Computed values

[DFT-r2SCAN] Rh3InSnSe2 (R-3m, no. 166): ε_2^inter(0.5 eV) = 28, ε_2^inter(0.75 eV) = 27, ε_2^inter(1 eV) = 23, ε_2^inter(1.25 eV) = 33, ε_2^inter(1.5 eV) = 28, ε_2^inter(2 eV) = 16